First-principles data

Calculations on BaZn3O4 (P3121) with r2SCAN meta-GGA yield a total spin moment of 0.00 μB/formula unit.
With r2SCAN meta-GGA, we obtain for VFeAs2 (Pmc2_1) a total spin moment of 0.00 μB/formula unit.
Calculations on PdCuBr6 (C2/m) with r2SCAN+rVV10 (remark: other calculations of this phase find no net moment) yield a total spin moment of 1.00 μB/formula unit.
Calculations on Ag2MgGeS4 (P-42m) with r2SCAN meta-GGA yield a total spin moment of 0.00 μB/formula unit.
With r2SCAN meta-GGA, we obtain for HfZrPd2 (Amm2) a total spin moment of 0.00 μB/formula unit.
Calculations on K3Ac2NpSe6 (C2/m) with r2SCAN+rVV10 yield a total spin moment of 0.00 μB/formula unit.
Calculations on MgCd2CoO4 (Cm) with GGA-PBEsol yield a total spin moment of 0.00 μB/formula unit.
Calculations on YScAl (I4/mmm) with r2SCAN meta-GGA yield a total spin moment of 0.00 μB/formula unit.
Calculations on Ni4TiSiO8 (F-43m) with r2SCAN meta-GGA (remark: another spin order may be lower) yield a total spin moment of 8.00 μB/formula unit.
Calculations on Zr4B6S (P6_3/mmc) with GGA-PBEsol yield a total spin moment of 0.00 μB/formula unit.
With r2SCAN meta-GGA, we obtain for V2CrB6 (P6/mmm) (remark: the magnetic order is undecided) a total spin moment of 2.39 μB/formula unit.
Calculations on Tl8MgSn7P8S32 (P1) with HSEsol yield a total spin moment of 0.00 μB/formula unit.
With r2SCAN meta-GGA, we obtain for Ba2ZrVS6 (Fm-3m) a total spin moment of 1.04 μB/formula unit.
With GGA-PBEsol, we obtain for EuAgSn3 (I4mm) (remark: another spin order may be lower) a total spin moment of 6.96 μB/formula unit.
Calculations on Mg2CdS3 (Cmc2_1) with r2SCAN+rVV10 yield a total spin moment of 0.00 μB/formula unit.
With r2SCAN meta-GGA, we obtain for Co4AlB4 (Immm) (remark: the magnetic order is undecided) a total spin moment of 0.00 μB/formula unit.